DFT results

ScRh3B2 [P6/mmm] was studied in MS2, where its unit-cell volume equals 75.19 Å³ and its number of formula units Z equals 1.
SnGe7Te4 [Cm] was studied in SCAN+rVV10, where its unit-cell volume equals 680.0 Å³ and its number of formula units Z equals 2.
Within rev-vdW-DF2, Hg5S4O14 [P-1] is found to have a unit-cell volume (23 atoms) of 423.4 Å³ and a volume per atom of 18.41 Å³.
Within r²SCAN+rVV10, Mg2MoWSe8 [C2] is found to have a unit-cell volume of 592.2 Å³ and a number of atoms in the cell of 24.
Rb2KNbO4 [I-42m] was studied in sX-LDA, where its unit-cell volume (Z = 2) equals 350.1 Å³.
HfZr2Pt4Bi4 [Aem2] was studied in DFT-r2SCAN, where its unit-cell volume (44 atoms) equals 1081 Å³ and its volume per atom equals 24.57 Å³.
Within DFT-r2SCAN, TbTiO3F [C2/m] is found to have a unit-cell volume (24 atoms) of 327.6 Å³ and a volume per atom of 13.65 Å³.
MnFeAuAl3 [I4/mmm] was studied in DFT-HSE06 (remark: doubtful: it relaxed to a cell whose proportions differ from the given one's by over 8%), where its unit-cell volume (Z = 4) equals 352.0 Å³.
Within SG4, In7N2P5 [I-4m2] is found to have a unit-cell volume of 617.4 Å³, a number of atoms in the cell of 28 and a volume per atom of 22.05 Å³.
Within DFT-PBEsol, Na2SnCl4I2 [I4/mmm] is found to have a unit-cell volume (Z = 2) of 543.2 Å³ and a volume per atom of 30.18 Å³.
Cu2ScAlO4 [C2/m] was studied in MACE-MPA-0 (machine-learned potential), where its unit-cell volume equals 186.9 Å³, its number of formula units Z equals 2 and its volume per atom equals 11.68 Å³.
Si3Sb4 [I-43d] was studied in PET-MAD-S 1.6 (machine-learned potential), where its unit-cell volume (Z = 4) equals 776.3 Å³.